Computed values

r2SCAN+rVV10 predicts that TiRu(110) on a VIr3(110) substrate has a work of separation (WoS) of 5.34 J/m2, a shortest interatomic distance across the interface of 2.47 Å and a work function of the film minus that of the substrate of -0.150 eV.
r2SCAN+rVV10 gives I4/mmm Li2CN2(101) on P42/mnm TiO2(101) a work of separation (WoS) of 0.939 J/m2, a shortest interatomic distance across the interface of 1.86 Å and a dipole-induced potential shift at the interface of -1.62 eV.
r2SCAN+rVV10 predicts that P42/nmc ZrO2(001) on P2/c ZnWO4(110) has a work of separation (WoS) of 1.11 J/m2, a shortest interatomic distance across the interface of 1.97 Å and a dipole-induced potential shift at the interface of -0.660 eV.
r2SCAN+rVV10 predicts that vanadium dihydride (111) on an indium fluoride (01-12) substrate, coincidence cell 2 (remark: this method failed a lab check: work of separation) has a work of separation (WoS) of 1.09 J/m2.
r2SCAN+rVV10 gives SrNb4O6(001) on a Ni3Sn4(001) substrate a work of separation (WoS) of 1.24 J/m2, a shortest interatomic distance across the interface of 3.42 Å and a work function of the film minus that of the substrate of -2.43 eV.
r2SCAN+rVV10 gives P42/mnm ZnF2(110) on F-43m SiC(110) a work of separation (WoS) of 1.60 J/m2, a shortest interatomic distance across the interface of 1.64 Å and a dipole-induced potential shift at the interface of -0.455 eV.
r2SCAN+rVV10 gives Fm-3m Ir(111) on P63/mcm Sc5Ge3(0001) a work of separation (WoS) of 3.80 J/m2, a shortest interatomic distance across the interface of 2.30 Å and a work function of the film minus that of the substrate of 3.21 eV.
r2SCAN+rVV10 gives lithium(100) on a HfW2(100) substrate a work of separation (WoS) of 2.54 J/m2, a shortest interatomic distance across the interface of 2.76 Å and a work function of the film minus that of the substrate of -1.07 eV.
r2SCAN+rVV10 gives lanthanum monosulfide (100) on a fcc cobalt(110) substrate, coincidence cell 2 a work of separation (WoS) of 2.04 J/m2, a shortest interatomic distance across the interface of 2.43 Å and a work function of the film minus that of the substrate of -2.56 eV.
r2SCAN+rVV10 predicts that hafnium carbide (100) on a dicobalt boride (101) substrate has a work of separation (WoS) of 3.67 J/m2, a shortest interatomic distance across the interface of 1.70 Å and a work function of the film minus that of the substrate of -0.36 eV.
r2SCAN+rVV10 gives platinum(111) on a beryllium silicon nitride (100) substrate (remark: this method failed a lab check: work of separation) a work of separation (WoS) of 3.14 J/m2.
r2SCAN+rVV10 predicts that zirconium pentatelluride (010) on a Ti2AlC(0001) substrate has a work of separation (WoS) of 2.50 J/m2, a shortest interatomic distance across the interface of 2.60 Å and a work function of the film minus that of the substrate of -0.242 eV.
r2SCAN+rVV10 predicts that praseodymium dihydride (111) on a strontium yttrium oxide (001) substrate (remark: this method failed a lab check: work of separation) has a work of separation (WoS) of 0.92 J/m2.
r2SCAN+rVV10 gives R-3m RbTbSe2(10-11) on I41/a BaAu2O4(100) a work of separation (WoS) of 1.63 J/m2, a shortest interatomic distance across the interface of 1.85 Å and a dipole-induced potential shift at the interface of -1.73 eV.
r2SCAN+rVV10 predicts that gallium germanium telluride (0001) on a barium stannate (100) substrate has a work of separation (WoS) of 0.378 J/m2, a shortest interatomic distance across the interface of 3.24 Å and a dipole-induced potential shift at the interface of -0.518 eV.
r2SCAN+rVV10 predicts that divanadium carbide (010) on a dimolybdenum carbide (010) substrate has a work of separation (WoS) of 7.35 J/m2, a shortest interatomic distance across the interface of 2.02 Å and a work function of the film minus that of the substrate of -0.625 eV.
r2SCAN+rVV10 predicts that CoPt(001) on a V2B3(010) substrate has a work of separation (WoS) of 4.76 J/m2, a shortest interatomic distance across the interface of 2.43 Å and a work function of the film minus that of the substrate of 1.10 eV.
r2SCAN+rVV10 predicts that lead(111) on a thorium(111) substrate has a work of separation (WoS) of 1.80 J/m2, a shortest interatomic distance across the interface of 3.45 Å and a work function of the film minus that of the substrate of 0.0789 eV.
r2SCAN+rVV10 gives LaZn(100) on a Ru4Si3(001) substrate a work of separation (WoS) of 3.31 J/m2, a shortest interatomic distance across the interface of 2.46 Å and a work function of the film minus that of the substrate of -0.423 eV.
r2SCAN+rVV10 predicts that copper(100) on a lead metaantimonate (11-20) substrate (remark: this method failed a lab check: work of separation) has a work of separation (WoS) of 1.68 J/m2.
r2SCAN+rVV10 predicts that cobalt digermanide (110) on a cubic cadmium sulfide (100) substrate (remark: this method failed a lab check: work of separation) has a work of separation (WoS) of 1.50 J/m2.
r2SCAN+rVV10 gives Fddd RuAl2(101) on I-42d AgAlS2(110) a work of separation (WoS) of 1.46 J/m2, a shortest interatomic distance across the interface of 2.32 Å and a dipole-induced potential shift at the interface of 0.01 eV.
r2SCAN+rVV10 gives tantalum(100) on a germanium selenide (100) substrate (remark: this method failed a lab check: work of separation) a work of separation (WoS) of 3.40 J/m2.
r2SCAN+rVV10 gives P-3m1 BaMg2Sb2(0001) on Fddd Sc2S3(001) a work of separation (WoS) of 0.70 J/m2, a shortest interatomic distance across the interface of 2.47 Å and a dipole-induced potential shift at the interface of -0.30 eV.
r2SCAN+rVV10 gives c-BN(110) on a calcium bromide (110) substrate a work of separation (WoS) of 0.188 J/m2, a shortest interatomic distance across the interface of 2.91 Å and a dipole-induced potential shift at the interface of -0.000484 eV.
r2SCAN+rVV10 gives LuMg(100) on a hafnium(10-10) substrate a work of separation (WoS) of 2.84 J/m2, a shortest interatomic distance across the interface of 2.91 Å and a work function of the film minus that of the substrate of -0.766 eV.
r2SCAN+rVV10 gives Pt3Si(10-1) on a samarium oxysulfide (01-11) substrate (remark: this method failed a lab check: work of separation) a work of separation (WoS) of 1.44 J/m2.
r2SCAN+rVV10 gives Nb3Te4(10-10) on a rhodium(110) substrate a work of separation (WoS) of 2.99 J/m2, a shortest interatomic distance across the interface of 2.58 Å and a work function of the film minus that of the substrate of -0.76 eV.
r2SCAN+rVV10 gives palladium ditelluride (0001) on a CaZn2P2(0001) substrate (remark: this method failed a lab check: work of separation) a work of separation (WoS) of 0.67 J/m2.
r2SCAN+rVV10 predicts that gallium fluoride (10-14) on a LaSb5O12(10-14) substrate has a work of separation (WoS) of 0.888 J/m2, a shortest interatomic distance across the interface of 1.81 Å and a dipole-induced potential shift at the interface of 2.05 eV.
r2SCAN+rVV10 predicts that P4/mmm CoPt(101) on P-3m1 Mg3Sb2(0001) (remark: this method failed a lab check: work of separation) has a work of separation (WoS) of 1.87 J/m2.
r2SCAN+rVV10 gives the yttrium orthoaluminate (001) (orthorhombic perovskite type)/palladium(111) interface (remark: this method failed a lab check: a work of adhesion's change between two substrates) an interfacial cleavage energy of 1.50 J/m2, a metal–substrate work of adhesion Wa (not exceeding 2σ_metal) of 1.50 J/m2 and a contact angle θ of 102 deg.